DFT results

We ran r2SCAN on Pt4Cu5Al3 (P3m1) and found that its electronic density of states near the Fermi level (within about 0.4 eV) is 0.318 states/eV per atom.